Simulation summary

CrV2Cl6 [Pc] was studied in r²SCAN+U+rVV10, where its volume equals 22 Å³ per atom.
RuAl2 [I4/mmm] was studied in PET-OMAD-S (machine-learned potential), where its volume equals 14 Å³ per atom.